{"compound": "ilmenite-type ZnGeO3", "space_group": "R-3, #148", "method": "PBEsol", "cell volume V (hexagonal axes) [Å³]": 297.5, "number of formula units Z": 6, "volume per atom [Å³]": 9.917}